{"formula": "MgSO₃·5H₂O", "sg": "P1", "xc": "r2SCAN+rVV10", "net magnetization [μB per atom]": 0.00}
{"formula": "spinel In₅AgS₈", "xc": "DFT (r2SCAN)", "net magnetization [μB per atom]": 0.00}
{"formula": "SnLiNa₂Br₆", "sg": "R3", "xc": "r2SCAN+rVV10", "net magnetization [μB per atom]": 0.00}
{"formula": "HfTaC", "sg": "R-3m", "xc": "DFT (r2SCAN)", "net magnetization [μB per atom]": 0.00}
{"formula": "B20 iron germanide", "sg": "P2₁3", "xc": "DFT (r2SCAN)", "net magnetization [μB per atom]": 0.00, "measured": "saturation moment per atom 0.5 μB (B20, bulk, field-saturated helimagnet)"}
{"formula": "Mn₉W₂Zr", "sg": "R3̄m", "xc": "DFT (r2SCAN)", "net magnetization [μB per atom]": 0.00}
{"formula": "Mn2SiO4", "sg": "Pnma", "xc": "rVV10", "remark": "in its own antiferromagnetic order", "net magnetization [μB per atom]": 0.00}
{"formula": "SnVO₄", "sg": "P4̄2₁m", "case": "2/2 SL", "xc": "DFT (r2SCAN)", "net magnetization [μB per atom]": 0.17}
{"formula": "Ta4GaC3", "sg": "P63/mmc", "xc": "DFT (r2SCAN)", "net magnetization [μB per atom]": 0.00}
{"formula": "Hg4CdTeS4", "sg": "I-4m2", "xc": "r2SCAN+rVV10", "net magnetization [μB per atom]": 0.00}
{"formula": "RhCo₂Fe", "sg": "I4̄m2", "case": "using the FeIr₂Rh cell parameters", "xc": "DFT-PBEsol", "net magnetization [μB per atom]": 1.78}
{"formula": "Hf₄Ca₃SrO₁₂", "sg": "Pm", "xc": "DFT (r2SCAN)", "net magnetization [μB per atom]": 0.00}